Calculated properties

## W4Mo3 (R-3m)
r2SCAN+D3(BJ)+SOC results
volume of the unit cell (hexagonal axes): 327.9 Å³
number of atoms in the cell: 21
volume per atom: 15.62 Å³